Simulation summary

SiC (Imm2, orthorhombic) by r2SCAN => volume of the conventional unit cell 130.6 Å³, number of formula units Z 6, volume per atom 10.89 Å³